{"formula": "amorphous Al-Y-Hf-O-N (cation ratio Al:Y:Hf = 58:30:12, N/(N+O) = 0.24)", "xc": "r²SCAN with HSE06's shift", "remark": "a learned potential made the glass", "theoretical Tauc gap [eV]": 4.519, "n (λ = 633 nm)": 1.953}